Calculated properties

Calculations on C14 Laves phase ThMn2 (P6_3/mmc) with r²SCAN yield a density of 9.25 g/cm³, an E_compound − E_competing phases of 8 meV atom⁻¹, a cohesive energy per atom of 4.15 eV/atom and an electronic DOS g(E_F) of 0.90 per eV per atom.

Calculations on the neutral Fe vacancy in tetragonal CaFe2PAs (I4mm) (supercell size: 25 atoms) with GGA-PBE yield a density of electronic states g(E) within roughly 0.4 eV on either side of the Fermi level of 0.643 states/eV per atom.

Calculations on monoclinic Ca3MnO4 (P2/c) (double counting: following, kelvin: 600) with PBEsol+DMFT at 600 K, paramagnetic yield a theoretical energy gap of the paramagnetic state from dynamical mean-field theory of 4.8 eV, a largest long-time local moment (z component, paramagnetic DMFT) of 4.9 μB and a largest DMFT instantaneous on-site magnetic moment (z component) of 4.88 μB.

With r²SCAN, we obtain for orthorhombic BeSiO3 (Aem2) a density of 2.70 g/cm³, an E_compound − E_competing phases of 26 meV atom⁻¹ and a cohesive energy per atom of 6.39 eV/atom.